Computed values

Formula; Symmetry; Theory; Result
A15 Ti3Sb; -; r2SCAN meta-GGA; volume of the conventional unit cell (8 atoms) 142.8 Å³
orthorhombic In6Ga2As4SbP3; #42; r2SCAN meta-GGA; "volume of the conventional unit cell 1708 Å³; number of formula units Z 4"
orthorhombic VNbC2; #25; DFT-LDA; "volume of the conventional unit cell 40.42 Å³; number of atoms in the cell 4; volume per atom 10.11 Å³"
orthorhombic WSb2; #58; DFT (PBEsol); "volume of the conventional unit cell (Z = 2) 134.6 Å³; volume per atom 22.43 Å³"
tetragonal Li4UO5; #87; r2SCAN meta-GGA; "volume of the conventional unit cell 198.8 Å³; number of formula units Z 2"
rhombohedral Hf3Zr3TaN8; #166; r2SCAN meta-GGA; "volume of the conventional unit cell (hexagonal axes, Z = 3) 551.7 Å³; volume per atom 12.26 Å³"
orthorhombic BaSrCaAs2; #36; DFT (PBEsol); "volume of the conventional unit cell (Z = 4) 651.0 Å³; volume per atom 32.55 Å³"
hexagonal V5Ge3C; #193; r2SCAN meta-GGA; "volume of the conventional unit cell 228.6 Å³; number of atoms in the cell 18"
alpha-LiAlO2; -; PET-MAD-S 1.6+D3(BJ) (machine-learned potential); volume of the conventional unit cell (hexagonal axes, Z = 3) 93.79 Å³
monoclinic Zn2Ge2AsP3; #5; HSE06 hybrid DFT; "volume of the conventional unit cell 331.8 Å³; number of formula units Z 2"
TaNb2TiCo8; P3m1; SevenNet-0 (machine-learned potential); "volume of the conventional unit cell (12 atoms) 151.9 Å³; volume per atom 12.66 Å³"
zinc-blende CdS; F-43m; r2SCAN meta-GGA; volume of the conventional unit cell (Z = 4) 203.1 Å³
monoclinic ScAg2AsS4; #10; HSE06 hybrid DFT; volume of the conventional unit cell (8 atoms) 153.7 Å³
hexagonal BaRu2Al9; #191; r2SCAN meta-GGA; volume of the conventional unit cell (12 atoms) 231.8 Å³
monoclinic CuInO(AsO4); #14; r2SCAN+rVV10; "volume of the conventional unit cell 770.6 Å³; number of atoms in the cell 64; volume per atom 12.04 Å³"
Ba3Ga2SnGe; Imm2; r2SCAN meta-GGA; "volume of the conventional unit cell (14 atoms) 464.4 Å³; volume per atom 33.17 Å³"
As2O3; Pccn; DFT (PBEsol); "volume of the conventional unit cell 310.8 Å³; number of atoms in the cell 20"
rock-salt ZrC; #225; revPBE; "volume of the conventional unit cell 105.6 Å³; number of formula units Z 4"
trigonal In5GaP3Sb3; #156; r2SCAN meta-GGA; volume of the conventional unit cell (12 atoms) 352.3 Å³
tetragonal WPtCu; #107; vdW-DF-cx; "volume of the conventional unit cell (Z = 2) 84.78 Å³; volume per atom 14.13 Å³"
IrO2; Pa-3; r2SCAN meta-GGA; "volume of the conventional unit cell (Z = 4) 116.3 Å³; volume per atom 9.689 Å³"
rhombohedral Ge5Si3; #160; PET-OMAD-S (machine-learned potential); "volume of the conventional unit cell (hexagonal axes) 517.7 Å³; number of formula units Z 3"
rhombohedral Pd5In; #155; HSE06 hybrid DFT; "volume of the conventional unit cell (hexagonal axes) 282.0 Å³; number of atoms in the cell 18; volume per atom 15.67 Å³"
RaHgAs2O7; P-1; r2SCAN meta-GGA; "volume of the conventional unit cell (22 atoms) 345.0 Å³; volume per atom 15.68 Å³"